* gallium(III) sulfide (space group R3̄m, no. 166): r2SCAN+rVV10 cell volume V (hexagonal axes, 15 atoms) 282.9 Å³
* La₄Cu₆MnS₁₀ (space group P1̄, no. 2): r2SCANh cell volume V 407.4 Å³, number of formula units Z 1
* Ba₆Mn₅O₁₅ (space group R32, no. 155): r2SCAN+U cell volume V (hexagonal axes) 1130 Å³, number of formula units Z 3, volume per atom 14.49 Å³
* WRu₂Co (space group Pmm2, no. 25): SevenNet-l3i5 (machine-learned potential) cell volume V 109.6 Å³, number of atoms in the cell 8, volume per atom 13.70 Å³